At the r²SCAN, quasi-harmonic to first order, at constant pressure, with the electrons' part, if any level, Sc₂IrO₆ [No. 136] shows a C_P (r²SCAN, T = 300 K) of 171.0 J/(mol K).